ZnHgSeS (R3m), (01-18) surface plane; r²SCAN+rVV10; specific surface energy: 0.5 J m-2
Hf3P (P42/n), (101) surface; DFT (r2SCAN); specific surface energy: 2.1 J m-2
Al2MnNiBe2O8 (P2_1/m), (100) surface plane; r²SCAN+U (remark: may be polar); specific surface energy: 2.2 J m-2
CrVO4-type indium(III) phosphate (Cmcm), (111) surface plane, terminated by a half layer of In over O; DFT (r2SCAN); specific surface energy: 1.0 J m-2
WRu2Zn (P4/mmm), (110) surface, 8.6 Å film; DFT-PBEsol; specific surface energy: 2.6 J m-2
aluminium niobate (C2/c), (010) surface plane, t_film = 10.1 Å; WC (remark: doubtful: it includes the strain energy of another functional's geometry); specific surface energy: 1.9 J m-2
chalcopyrite zinc silicon arsenide, (100) surface plane; DFT (r2SCAN); specific surface energy: 0.9 J m-2
MoTiC2 (P6_3/mmc), (10-10) surface plane; DFT (r2SCAN); specific surface energy: 2.8 J m-2
Sn5Cu2Pt3Hf3Sc2 (C2), (11-1) surface plane; DFT (r2SCAN) (remark: may be polar); specific surface energy: 1.8 J m-2
NbTaS4 (Pm), (001) surface plane; r²SCAN+D4; specific surface energy: 0.1 J m-2
Al2Mn (Cmcm), (001) surface plane, terminated by Al2Mn over Al2Mn; DFT (r2SCAN); specific surface energy: 1.7 J m-2
Ti2MnS6 (P-3m1), (0001) surface plane, terminated by S over Ti, S, S and Mn; r²SCAN+rVV10; specific surface energy: 0.2 J m-2
BiPbK (Pnma), (101) surface plane; r²SCAN+rVV10; specific surface energy: 0.3 J m-2
CsNiI3 (P63/mmc), (11-20) surface, ending in I over CsNiI; r²SCAN+U+rVV10; specific surface energy: 0.2 J m-2
Os2DySi2 (I4/mmm), (101) surface plane, terminated by a half layer of Dy over Os; DFT (r2SCAN); specific surface energy: 2.6 J m-2
Ag2LaLiP2 (P-3m1), (10-10) surface plane, t_film = 14.8 Å; DFT (r2SCAN) (remark: doubtful: it includes the strain energy of another functional's geometry); specific surface energy: 1.2 J m-2
CaAg2SnS4 (I-42m), (001) surface; r²SCAN+rVV10 (remark: may be polar); specific surface energy: 0.9 J m-2
Li3BrI2 (Imm2), (100) surface, 10.9 Å film; optB86b-vdW (remark: doubtful: it includes the strain energy of another functional's geometry); specific surface energy: 0.3 J m-2
GaPtLi2 (F-43m), (111) surface plane; DFT (r2SCAN); specific surface energy: 0.8 J m-2
SrPt2CuSi2 (P-3m1), (10-10) surface, 10.8 Å film; r²SCAN+SOC (remark: doubtful: it includes the strain energy of another functional's geometry); specific surface energy: 1.6 J m-2
Ag2InAlTe4 (Pc), (110) surface; DFT (r2SCAN) (remark: may be polar); specific surface energy: 0.3 J m-2
MgSb2Se4 (Cmc21), (001) surface; r²SCAN+rVV10; specific surface energy: 0.2 J m-2
Sb8Te (P-3m1), (0001) surface plane; r²SCAN+rVV10; specific surface energy: 0.2 J m-2
CuGeON (Pmc2_1), (011) surface plane; DFT (r2SCAN) (remark: may be polar); specific surface energy: 1.1 J m-2
AgLi2Sb (F-43m), (331) surface plane; r²SCAN+rVV10 (remark: may be polar); specific surface energy: 0.7 J m-2
Al2ZnAu7 (I4/mmm), (103) surface plane; DFT (r2SCAN); specific surface energy: 0.8 J m-2
Pd7PtIn2Al2 (Pm), (100) surface; r²SCAN+rVV10; specific surface energy: 1.8 J m-2
Pd5Pt2Fe2 (C2/m), (100) surface plane, t_film = 8.2 Å; vdW-DF (remark: doubtful: it includes the strain energy of another functional's geometry); specific surface energy: 1.5 J m-2
Al3Fe3Tc2 (Immm), (010) surface plane; DFT (r2SCAN); specific surface energy: 2.0 J m-2
NiLaAs (P6_3/mmc), (10-14) surface plane, without spin polarization; DFT (r2SCAN); specific surface energy: 1.0 J m-2
OsRuTe4 (P2/m), (110) surface plane, t_film = 12.8 Å; SG4 (remark: doubtful: it includes the strain energy of another functional's geometry); specific surface energy: 0.9 J m-2
BiPt3IrHfSc3Sb3 (R3m), (13-41) surface plane; DFT-PBEsol (remark: may be polar); specific surface energy: 1.6 J m-2